First-principles data

Within r²SCAN+rVV10, trigonal Ge3Te2Se (space group P3m1) is found to have a F_vib(50 K) of 19 meV atom⁻¹, a F_vib(100 K) of 13 meV atom⁻¹, a F_vib(200 K) of -15 meV atom⁻¹, a F_vib(298 K) of -54 meV atom⁻¹, a F_vib(600 K) of -218 meV atom⁻¹ and a F_vib(1000 K) of -496 meV atom⁻¹. orthorhombic barium bromoiodide (BaIBr) (space group Pnma) was studied in r²SCAN+rVV10, where its F_vib(50 K) equals 13 meV atom⁻¹, its F_vib(100 K) equals 4 meV atom⁻¹, its F_vib(200 K) equals -30 meV atom⁻¹, its F_vib(298 K) equals -76 meV atom⁻¹, its F_vib(600 K) equals -263 meV atom⁻¹ and its F_vib(1000 K) equals -571 meV atom⁻¹. Within r²SCAN+rVV10, KHo2CuSe4 (space group Cmcm) is found to have a F_vib(50 K) of 23 meV atom⁻¹, a F_vib(100 K) of 17 meV atom⁻¹, a F_vib(200 K) of -7 meV atom⁻¹, a F_vib(298 K) of -43 meV atom⁻¹, a F_vib(600 K) of -196 meV atom⁻¹ and a F_vib(1000 K) of -460 meV atom⁻¹. Y3CuSiS7 (space group P63) was studied in r²SCAN, where its F_vib(50 K) equals 42 meV atom⁻¹, its F_vib(100 K) equals 39 meV atom⁻¹, its F_vib(200 K) equals 25 meV atom⁻¹, its F_vib(298 K) equals 1 meV atom⁻¹, its F_vib(600 K) equals -114 meV atom⁻¹ and its F_vib(1000 K) equals -325 meV atom⁻¹. Within r²SCAN+U, trigonal MnScIrO6 (space group P-31c) is found to have a F_vib(50 K) of 68 meV atom⁻¹, a F_vib(100 K) of 67 meV atom⁻¹, a F_vib(200 K) of 60 meV atom⁻¹, a F_vib(298 K) of 46 meV atom⁻¹, a F_vib(600 K) of -33 meV atom⁻¹ and a F_vib(1000 K) of -193 meV atom⁻¹. Within r²SCAN+rVV10, cubic Lu2MnSe4 (space group Fd-3m) is found to have a F_vib(50 K) of 24 meV atom⁻¹, a F_vib(100 K) of 18 meV atom⁻¹, a F_vib(200 K) of -5 meV atom⁻¹, a F_vib(298 K) of -41 meV atom⁻¹, a F_vib(600 K) of -193 meV atom⁻¹ and a F_vib(1000 K) of -454 meV atom⁻¹. Cu2S (space group P43212) was studied in r²SCAN, where its F_vib(50 K) equals 31 meV atom⁻¹, its F_vib(100 K) equals 26 meV atom⁻¹, its F_vib(200 K) equals 6 meV atom⁻¹, its F_vib(298 K) equals -25 meV atom⁻¹, its F_vib(600 K) equals -163 meV atom⁻¹ and its F_vib(1000 K) equals -406 meV atom⁻¹. Within r²SCAN, orthorhombic BaYAgS3 (space group Cmcm) is found to have a F_vib(50 K) of 29 meV atom⁻¹, a F_vib(100 K) of 24 meV atom⁻¹, a F_vib(200 K) of 3 meV atom⁻¹, a F_vib(298 K) of -29 meV atom⁻¹, a F_vib(600 K) of -171 meV atom⁻¹ and a F_vib(1000 K) of -419 meV atom⁻¹. monoclinic ZnNiP4O12 (space group C2/c) was studied in r²SCAN+U, where its F_vib(50 K) equals 97 meV atom⁻¹, its F_vib(100 K) equals 96 meV atom⁻¹, its F_vib(200 K) equals 89 meV atom⁻¹, its F_vib(298 K) equals 75 meV atom⁻¹, its F_vib(600 K) equals 4 meV atom⁻¹ and its F_vib(1000 K) equals -140 meV atom⁻¹. Within r²SCAN, Ba2Cu2AlF12 (space group P-1) is found to have a F_vib(50 K) of 51 meV atom⁻¹, a F_vib(100 K) of 48 meV atom⁻¹, a F_vib(200 K) of 36 meV atom⁻¹, a F_vib(298 K) of 14 meV atom⁻¹, a F_vib(600 K) of -91 meV atom⁻¹ and a F_vib(1000 K) of -287 meV atom⁻¹. orthorhombic Li2MnBr4 (space group Cmmm) was studied in r²SCAN+U, where its F_vib(50 K) equals 24 meV atom⁻¹, its F_vib(100 K) equals 18 meV atom⁻¹, its F_vib(200 K) equals -6 meV atom⁻¹, its F_vib(298 K) equals -42 meV atom⁻¹, its F_vib(600 K) equals -196 meV atom⁻¹ and its F_vib(1000 K) equals -459 meV atom⁻¹. Within r²SCAN+rVV10, tetragonal tungsten oxytetrachloride (WOCl4) (space group I4) is found to have a F_vib(50 K) of 44 meV atom⁻¹, a F_vib(100 K) of 40 meV atom⁻¹, a F_vib(200 K) of 21 meV atom⁻¹, a F_vib(298 K) of -7 meV atom⁻¹, a F_vib(600 K) of -132 meV atom⁻¹ and a F_vib(1000 K) of -356 meV atom⁻¹. monoclinic BaMo3(BO3)4 (space group C2) was studied in r²SCAN+U, where its F_vib(50 K) equals 96 meV atom⁻¹, its F_vib(100 K) equals 94 meV atom⁻¹, its F_vib(200 K) equals 87 meV atom⁻¹, its F_vib(298 K) equals 73 meV atom⁻¹, its F_vib(600 K) equals 1 meV atom⁻¹ and its F_vib(1000 K) equals -145 meV atom⁻¹. monoclinic KCrV2O7 (space group P2/c) was studied in r²SCAN+U, where its F_vib(50 K) equals 74 meV atom⁻¹, its F_vib(100 K) equals 73 meV atom⁻¹, its F_vib(200 K) equals 64 meV atom⁻¹, its F_vib(298 K) equals 49 meV atom⁻¹, its F_vib(600 K) equals -33 meV atom⁻¹ and its F_vib(1000 K) equals -195 meV atom⁻¹. tetragonal ordered MgTe0.2Se0.8 (space group I-4m2) was studied in r²SCAN+rVV10, where its F_vib(50 K) equals 34 meV atom⁻¹, its F_vib(100 K) equals 29 meV atom⁻¹, its F_vib(200 K) equals 10 meV atom⁻¹, its F_vib(298 K) equals -19 meV atom⁻¹, its F_vib(600 K) equals -152 meV atom⁻¹ and its F_vib(1000 K) equals -388 meV atom⁻¹. Zn2PdO4 (space group Imma) was studied in r²SCAN, where its F_vib(50 K) equals 66 meV atom⁻¹, its F_vib(100 K) equals 64 meV atom⁻¹, its F_vib(200 K) equals 56 meV atom⁻¹, its F_vib(298 K) equals 40 meV atom⁻¹, its F_vib(600 K) equals -45 meV atom⁻¹ and its F_vib(1000 K) equals -214 meV atom⁻¹.